Computed values

* CaRhAl4Si2 in P4/mmm, No. 123: DFT-PBEsol cell volume 140.9 Å³, number of atoms in the cell 8
* Nb6PdGa in P-3, No. 147: DFT-r2SCAN cell volume (Z = 3) 412.4 Å³
* Cr2WSe5 in C2/m, No. 12: r²SCAN+rVV10 cell volume (32 atoms) 662.7 Å³
* RuCo2Ag in P3m1: DFT-r2SCAN cell volume (Z = 1) 52.92 Å³